Computed values

| Compound | Symmetry | System | Functional | Remark | Result | experimental value |
|---|---|---|---|---|---|---|
| Y-Ni-Zn compound YNiZn4 | P-6m2 | - | r2SCAN | - | ρ 7.19 g/cm³; E_compound − E_competing phases 6 meV atom⁻¹; cohesive energy per atom 2.82 eV/atom; D(EF) 0.51 per eV per atom | - |
| Al7N3Sb2As2 | P1 | - | LDA | - | calculated lowest direct bandgap 0.941 eV | - |
| BiNiAtO6 | P-31c | - | HSE06 | - | calculated direct gap Eg^dir 1.39 eV; calculated Eg^SOC 1.17 eV | - |
| aluminum nitride (AlN) | F-43m | -1.5% uniaxial strain along [111] | r2SCAN | - | lowest q = 0 optical phonon frequency ν_opt (minus sign if imaginary) 674.0 cm-1; orientation-averaged phonon thermal conductivity at 300 K 327.3 W m-1 K-1; κph(300 K) perpendicular to the c axis 321.8 W m-1 K-1; c-axis lattice thermal conductivity at 300 K 338.2 W m-1 K-1; average κL at 300 K (isotopically pure) 327.9 W m-1 K-1 | unstrained AlN (P63mc): thermal conductivity = 170 W/(m K) (packaging ceramic), thermal conductivity = 180 W/(m K) (substrate ceramic), thermal conductivity = 180 W/(m K) (ceramic, sintered) |
| Sr-Au-In compound Sr3Au8In3 | C2/m | - | r2SCAN | - | second-order elastic constant C44 27.8 GPa; second-order elastic constant C55 19.9 GPa; second-order elastic constant C66 21.1 GPa; second-order elastic constant C15 -8.1 GPa; second-order elastic constant C25 -1.8 GPa; second-order elastic constant C35 -4.6 GPa | - |
| Na2HPO4 | P21/c | holes | r2SCAN + SOC | The holes are so heavy that they may hop rather than move in bands, which the calculation assumes | thermoelectric power (TEP) at 300 K with doping of 1e+18 per cubic centimetre 793 μV K⁻¹; thermoelectric power (TEP) at 300 K with doping of 1e+19 per cubic centimetre 595 μV K⁻¹; thermoelectric power (TEP) at 300 K with doping of 1e+20 per cubic centimetre 397 μV K⁻¹; thermoelectric power (TEP) at 300 K with doping of 1e+21 per cubic centimetre 202 μV K⁻¹ | - |
| BaCeN2 | P63/mmc | - | a model fitted to full electron-phonon transport (PBEsol, on bands fitted to HSE06's) | - | peak directionally averaged thermoelectric power factor for electrons, predicted by a model fit to full matrix elements 12 μW/(cm K²) | - |
| RaAtF | P4/nmm | - | HSE06 | - | calculated band gap 4.2 eV | - |